First-principles data

With r²SCAN with HSE06 band edges, we obtain for crystalline Pt3Cu on amorphous Al2O3 with 2 O/nm² between them (remark: a learned potential made the glass; doubtful) a Schottky barrier height for holes of 2.444 eV.

Calculations on MgCu$_6$OF$_{11}$ [P1] with r²SCAN+U yield an average Bader charge of Cu of 1.28 e, an average Bader charge of Mg of 1.79 e, an average Bader charge of O of -1.02 e and an average Bader charge of F of -0.77 e.

With r²SCAN+rVV10, we obtain for the (0001) surface of Ag3BO3 [R-3c] a surface energy per unit area of 0.88 J m-2.

Calculations on IrCuCa$_2$O$_6$ [P$\bar{1}$] with r²SCAN+U yield a modulus of the Cu atomic spin moment with SO coupling of 0.65 μ_B and a modulus of the Ir atomic spin moment with SO coupling of 1.01 μ_B.

Calculations on AlIr$_7$ [Fm$\bar{3}$m] with DFT-PBEsol yield an electron-phonon resistivity at 300 K of 8.8 uOhm cm.

Calculations on an AlCu$_3$Ti$_2$(100) slab [Cmmm] (4.1-Å-thick slab) with DFT-r2SCAN yield a density of states N(E) averaged over approximately E$_F$ ± 0.2 eV of 0.801 states/eV per atom, a spin polarization near E$_F$ of -0.91 % and a maximum local spin moment of 0.857 μ_B.

With DFT-r2SCAN, we obtain for Cl at the O position (site 3 of 4) in Zn$_4$Mg$_3$O$_7$ [C2] (on 1 of 14 sublattice sites) an energy of substitution of 3.22 eV.

With r²SCAN+rVV10 with HSE06 band edges, we obtain for WSTe on Mo0.75W0.25Se2 a conduction band offset of the top layer with respect to the bottom layer of 0.700 eV.

With r²SCAN+U, we obtain for GaCu$_2$La$_3$O$_9$ [P$\bar{3}$c1] a magnetic moment per atom of 0.00 μB/atom.

Calculations on Cr$_8$Mn$_3$NiS$_{16}$ [R3m] with DFT-r2SCAN yield an EFG tensor eigenvalue V$_{zz}$ for Ni of -6.73 ×10²¹ V/m², a η of the EFG at Ni of 0.00, a magnitude of C$_Q$(Ni) of 26.4 MHz and a highest zero-field quadrupole resonance frequency of the Ni nuclei of 13.2 MHz.

Calculations on an AlZnZr$_2$(100) slab [I4/mmm] (10.7-Å-thick slab) with DFT (LDA) yield a theoretical bandgap of 0.00 eV.

With DFT-r2SCAN, we obtain for a CuGe$_2$As$_3$(001) slab [Cc] (outermost layer 3 As, subsurface CuGe$_2$) a vacuum work function of 5.61 eV.

With DFT-r2SCAN, we obtain for a neutral Pb interstitial in Ti$_4$Pb$_2$O$_9$F$_2$ [C2/m] (34-atom supercell, elemental reference states) a defect formation enthalpy ΔH$_f$ of 5.24 eV.

With r²SCAN+U, we obtain for Cr$_3$Li$_2$SbO$_8$ [P6$_3$mc] a magnetic moment per atom of 0.00 μB/atom.

Calculations on Cs3PO4 [Pnma] with DFT-r2SCAN yield a m$_e$* (DOS) of 0.59 m_e, an effective density of states in the conduction band at 300 K of 1.1e+19 cm^-3, an energy distance from the lowest conduction band to the next of 0.36 eV, a hole eff. mass of 7.5 m_e, a hole DOS mass m$_{dh}$ of 6.2 m_e and a 300 K effective density of valence-band states N$_V$ of 3.8e+20 cm^-3.

Calculations on Sn$_3$InRh$_4$Ba$_2$ [P$\bar{4}$m2] with DFT-r2SCAN yield a bulk modulus B of 90 GPa.

Calculations on I4MnPb [C2/m] with r²SCAN+U+rVV10 yield a minimum Mn–I interatomic distance of 2.92 Å and a minimum Pb–I interatomic distance of 3.20 Å.

Calculations on Rh$_2$RuSc$_3$ [P4/mmm] with DFT-r2SCAN yield a ⟨ε$_2$^inter⟩ (800–2500 nm) of 37.

Calculations on Ga$_3$B$_3$As$_4$Sb$_2$ [P3m1] with HISS+SOC yield a theoretical bandgap of 0.00 eV.

Calculations on TiGe$_2$N$_4$ [P4$_1$22] with DFT-r2SCAN yield a formation energy from the elements of -0.52 eV per atom.

Calculations on magnesium orthotellurate [R3] with DFT-r2SCAN yield a K/G of 1.72, a compressional wave velocity of 7.59 km/s, a shear-wave speed c$_s$ of 4.34 km/s, a mean sound speed of 4.82 km/s, a Debye temperature (Θ$_D$) of 654 K and a theoretical minimum κ$_L$ of 1.9 W/(m K). Experimentally, Mg3TeO6 (R-3) has a Debye temperature of 320 K.

With rVV10, we obtain for an ultrathin sheet of VMg$_2$I$_6$ [C2/m] (2-layer) a cleavage energy E$_{cl}$ of 0.28 J m-2.

Calculations on the Y$_2$Si$_2$O$_7$ (111)–CuAu (101) interface with r²SCAN+rVV10 (remark: this method failed a lab check: a work of adhesion's change between two substrates) yield an ideal work of separation (W$_{sep}$) of 0.720 J m-2, a work of adhesion (capped at twice the metal surface energy) of 0.721 J m-2 and a contact angle of 119 deg.

With DFT-r2SCAN, we obtain for Ag$_2$TlPO$_4$ [I222] an a-axis electron effective mass of 0.47 m_e, an effective electron mass in the b direction of 0.67 m_e and a conduction-band effective mass along c of 0.70 m_e.